First-principles data

Within r2SCAN meta-GGA, Ca₄CI₄ (I4/mmm) is found to have a unit cell volume (Z = 2) of 537.0 Å³ and a volume per atom of 29.83 Å³. Within DFT (PBEsol), Ce15B8N25 (R-3c) is found to have a unit cell volume (hexagonal axes, Z = 6) of 3482 Å³. Within DFT (PBEsol), PbAgTeF (P4/nmm) is found to have a unit cell volume of 174.0 Å³, a number of atoms in the cell of 8 and a volume per atom of 21.75 Å³. Within r2SCAN meta-GGA, strontium magnesium tungstate (C2/m) is found to have a unit cell volume of 247.0 Å³ and a number of formula units Z of 2. wurtzite cadmium(II) telluride (P6₃mc) was studied in DFT (PBEsol), where its unit cell volume equals 136.9 Å³, its number of formula units Z equals 2 and its volume per atom equals 34.23 Å³. Within DFT (PBEsol), Hf2SC MAX phase (P63/mmc) is found to have a unit cell volume of 115.5 Å³ and a number of atoms in the cell of 8. Within r2SCAN meta-GGA, cubic caesium lead fluoride is found to have a unit cell volume of 112.9 Å³, a number of atoms in the cell of 5 and a volume per atom of 22.57 Å³. InGa3N2Sb2 (Cm) was studied in DFT (PBEsol), where its unit cell volume equals 314.6 Å³, its number of formula units Z equals 2 and its volume per atom equals 19.66 Å³. CdZnSn₂O₆ (R3) was studied in MACE-MPA-0 (machine-learned potential), where its unit cell volume (hexagonal axes) equals 379.7 Å³ and its number of formula units Z equals 3. perovskite potassium metatantalate was studied in mBEEF, where its unit cell volume equals 63.62 Å³ and its number of atoms in the cell equals 5.